Calculated properties

crystal & space group & method & result \\
\hline
orthorhombic La2PdSi3 & No. 25 & r2SCAN meta-GGA & lowest optical phonon at the zone centre (negative if imaginary) 87.00 cm⁻¹ \\
LaNiC & P42/mmc & r2SCAN meta-GGA & wavelength (dip in reflectance) 600 nm; reflectance (dip in reflectance) 41 % \\